First-principles data

formula; symmetry; functional; ħω_p (Drude) [eV]
TlK₂Te₆; I4/mmm; r2SCAN+rVV10, from the optical spectrum; 6.80
Bi₂SrLiBr; Cmcm; r2SCAN+rVV10, from the optical spectrum; 5.69
In₈Ba; P4/mmm; r2SCAN, from the optical spectrum; 5.07
Mg3Pd3SnSb2; I-4m2; r2SCAN, from the optical spectrum; 5.82